Formula & Space group & Functional & Unit cell volume [Å³] & Number of formula units Z \\
\hline
rock-salt LaSb & Fm-3m & PBEsol & 268.6 & 4 \\